crystal  symmetry  system  theory  remark  result  experiment
As4 Cd1 Mg1 Si2  I4̄, #82  oxygen atom occupying an arsenic lattice site (O_As)  r²SCAN with HSE06 band edges  -  unpaired electron count at charge +1 0.00; unpaired electron count at charge 0 1; unpaired electron count at charge -1 0.00  -
Ag1 Cs1 F6 Se1  P312, #149  -  HSE06 hybrid DFT  -  calculated band gap 5.5 eV  -
lithium nickel hydride (LiNiH₃)  Pm3̄m, #221  -  DFT (PBEsol)  -  lowest optical-branch frequency at the BZ center (negative for an imaginary mode) 232.5 1/cm  -
B2 H6 Mg1 O7  P4₂/n, #86  -  r2SCAN meta-GGA  -  shear modulus 40.2 GPa; elastic modulus (E) 97.6 GPa; Poisson's coefficient ν 0.21; mass density 2.32 g/cm3; bulk modulus under hydrostatic loading 56.6 GPa; universal anisotropy index A^U 0.70  B2 H6 Mg1 O7 (tetragonal, P42): density 2.28 g/cm³
tin tungsten fluoride (SnWF₆)  C2/c, #15  119Sn Mössbauer spectrum  r2SCAN meta-GGA  -  Sn Mössbauer isomer shift with respect to CaSnO₃ or SnO₂ 3.98 mm/s; Sn Mössbauer ΔEQ 1.31 mm/s; zz component of the Sn electric-field-gradient tensor in its principal axis system -15.6 ×10²¹ V/m²; quadrupole asymmetry parameter for tin 0.28  -
potassium copper nickel fluoride (K₂Cu₂NiF₆)  C2/m, #12  -  r²SCAN+U shifted to the HSE06 gap  -  direct-transition absorption onset at α = 1 × 10⁴ cm⁻¹ 3.63 eV; calculated absorption onset relative to the band gap 0.47 eV; direct-transition absorption onset at α = 10 × 10⁴ cm⁻¹ 4.19 eV; direct absorption coefficient at 589 nm 0.00 per μm; maximum theoretical PV efficiency for a 0.5-micrometer-thick absorber (direct absorption only) 1.2 %  -
terbium scandium germanide (TbScGe)  I4/mmm, #139  -  r2SCAN meta-GGA  4f moments left out  fractional change in magnetic moment per fractional change in volume 0.04; bulk modulus under hydrostatic loading 76.1 GPa  -
intermetallic Ca₃Pd₇Ag₂  R3̄m, #166  -  r2SCAN meta-GGA  -  bulk resistivity times mean free path along the axis where the product is largest 30.0 ×10⁻¹⁶ Ω m²  -
lanthanum nickel phosphide (La₂NiP₂)  P6₃/mmc, #194  -  r2SCAN meta-GGA  -  average interband dielectric loss factor ε″ over the 800–2500 nm band 11  -
F2 Sr2 Te1  I4/mmm, #139  tellurium self-interstitial (Teᵢ)  HSE06 hybrid DFT  further charges may be stable  transition level (0/-2) above Ev 2.76 eV; transition level (0/-2) below Ec 0.37 eV  -
Co1 Li2 Mn1 O8 P2  P2₁/m, #11  -  r²SCAN+U  -  zz component of the Co electric-field-gradient tensor in its principal axis system 8.93 ×10²¹ V/m²; quadrupole asymmetry parameter for cobalt 0.83; size of the Co NMR quadrupolar coupling CQ 90.7 MHz; maximum cobalt nuclear quadrupole resonance (NQR) frequency 18.0 MHz; zz component of the Mn electric-field-gradient tensor in its principal axis system 3.20 ×10²¹ V/m²; quadrupole asymmetry parameter for manganese 0.37  -
F6 Ni1 Te1  R3̄, #148  -  r²SCAN+U  -  Ni-site μ_spin magnitude (incl. SOC) 1.75 μ_B  -
lithium calcium iridium hydride (LiCaIrH₆)  F4̄3m, #216  -  DFT-LDA  -  lowest optical-branch frequency at the BZ center (negative for an imaginary mode) 174.9 1/cm; direction-averaged optical dielectric constant 4.538; isotropically averaged refractive index n(λ → ∞) 2.130; optical birefringence (extraordinary minus ordinary) 0.000  -
intermetallic UNpNiOs  F4̄3m, #216  -  r2SCAN meta-GGA  -  per-atom electron population of the occupied Np(5f) states 4.2; mean energy of the filled neptunium 5f states measured from the Fermi level -1.02 eV; per-atom electron population of the occupied Ni(3d) states 8.7; mean energy of the filled nickel 3d states measured from the Fermi level -1.89 eV; per-atom electron population of the occupied Os(5d) states 6.7; mean energy of the filled osmium 5d states measured from the Fermi level -2.68 eV  -
Na2TiF6  P321  electrons  r²SCAN + spin-orbit coupling  The electrons are so heavy that they may hop rather than move in bands, which the calculation assumes  max. power factor/τ (T = 300 K) 0.70 ×10¹⁰ W/(m K² s); max. power factor/τ (T = 600 K) 0.53 ×10¹⁰ W/(m K² s); max. power factor/τ (T = 900 K) 0.39 ×10¹⁰ W/(m K² s)  -
Cl2 I3 Na2 Rb3  I4/mmm, #139  -  r²SCAN+rVV10  -  size of the Cl NMR quadrupolar coupling CQ 4.62 MHz; maximum chlorine nuclear quadrupole resonance (NQR) frequency 2.31 MHz  -
sodium magnesium iron hydride (Na₂Mg₂FeH₈)  Pbam, #55  electrons  r²SCAN + spin-orbit coupling  -  S (900 K, doping 1e+18 cm⁻³) -722 μV K⁻¹; S (900 K, doping 1e+19 cm⁻³) -524 μV K⁻¹; S (900 K, doping 1e+20 cm⁻³) -327 μV K⁻¹; S (900 K, doping 1e+21 cm⁻³) -144 μV K⁻¹  -
barium strontium tungsten oxide (Ba₂SrWO₆)  C2/m, #12  nitrogen atom occupying an oxygen lattice site (N_O), Wyckoff position 8j (0.04, 0.27, 0.32)  r²SCAN with HSE06 band edges  -  free-to-bound emission linewidth at 300 K (electron capture in charge state 0) 0.77 eV  -
Tl2NiAsF6  P-1  -  r²SCAN+U  -  splitting between the top valence band and the next same-spin band 1.18 eV  -
NbGe3  P-1  -  PET-MAD, harmonic, on a structure that the potential relaxed and DFT didn't  -  minimum optical mode frequency at Γ from a machine-learning force field (MLFF, imaginary modes negative) 19 1/cm; maximum phonon frequency at Γ from a machine-learned interatomic potential (no NAC) 284 1/cm; lowest phonon frequency at cell-doubling wavevectors from a machine-learning potential (negative if imaginary) 8 1/cm; wavenumber of the largest imaginary mode from a machine-learned force field (written as negative, 0 if absent) 0 1/cm; maximum phonon frequency (machine-learning potential) 284 1/cm; mean phonon frequency ⟨ω⟩ (MLIP) 174 1/cm  -
magnesium aluminum selenide (Mg₃Al₂Se₆)  R3, #146  -  AK13  -  electron effective mass m* 0.76 m₀  -
Ca2NiRh3Sb4  P-4m2  -  r2SCAN meta-GGA  -  N(EF) 0.55 per eV per atom  -
lithium mercury iodide (LiHgI₃)  Cmc2₁, #36  -  r²SCAN+rVV10  -  electron effective mass along a 0.40 m₀; me* along c 0.40 m₀; b-axis electron effective mass 0.93 m₀  -
intermetallic PdPtAu₁₄  Amm2, #38  -  r2SCAN meta-GGA  -  free-carrier plasma frequency 6.92 eV; Fermi velocity vF (rms) 10.4 ×10⁵ m/s; product of resistivity and mean free path 11.1 ×10⁻¹⁶ Ω m²; lowest Drude plasma frequency 6.24 eV; plasma frequency along the direction where it is highest 7.50 eV; resistivity × MFP along the best axis 9.72 ×10⁻¹⁶ Ω m²  -
P21/c Ca3WO6(001) on Fm-3m BaTe(100)  -  -  r²SCAN+rVV10  -  work of separation W_sep 0.66 J m⁻²; minimum interfacial distance 2.53 Å; interface dipole potential step ΔV -0.97 eV  -
SrFe6Sb  P-6m2  -  r2SCAN meta-GGA  -  site magnetic moment (max.) 2.99 μ_B; magnetic polarization J 1.50 T; spin polarization ratio at the Fermi energy (absolute value) 67 %; FM stabilisation energy against the most favourable competing order 21 meV per magnetic atom  -
H2 Po1 Th1  Pmmn, #59  -  r2SCAN meta-GGA  -  convex hull distance ΔE_hull 0.0 meV per atom; crystal binding energy relative to isolated atoms 4.05 eV atom⁻¹; mass density 10.45 g/cm3; formation energy E_f calculated with spin–orbit coupling (SOC) -0.810 eV atom⁻¹  -
F3 S1 Sr3  R3̄, #148  -  r2SCAN meta-GGA  -  F_vib including zero-point energy at 50 K 33 meV per atom; F_vib including zero-point energy at 100 K 30 meV per atom; F_vib including zero-point energy at 200 K 13 meV per atom; F_vib including zero-point energy at 298 K -15 meV per atom; F_vib including zero-point energy at 600 K -142 meV per atom; F_vib including zero-point energy at 1000 K -371 meV per atom  -
Mn2Pd5Pt  Pbam  -  r2SCAN meta-GGA  -  dNN(Mn–Pd) 2.75 Å; dNN(Mn–Pt) 2.75 Å; dNN(Pd–Pt) 2.76 Å  -
Fr2MnF6  Fm-3m  -  HSE06 hybrid DFT  -  calculated band gap 5.4 eV  -
Al2 Li2 S3 Se1  C2, #5  -  DFT (PBEsol)  -  static k value 7  -
BaFeF4  Cmc21  -  r²SCAN+D3  -  spin magnetic moment of Fe 3.36 μ_B  ordered moment 4.2 μB (for Fe)